First-principles data

trigonal SrBeSbH [No. 156] by AM05 -> cell volume (Z = 1) 74.36 Å³
tetragonal Ti<sub>4</sub>AgAl<sub>5</sub> [No. 123] by r2SCAN meta-GGA -> cell volume (Z = 1) 160.9 Å³
In3Ga4As3Sb4 [R3m] by DFT (PBE) -> cell volume (hexagonal axes, Z = 3) 1256 Å³
HfTaTi2O8 [C2/m] by r2SCAN meta-GGA -> cell volume (Z = 2) 273.3 Å³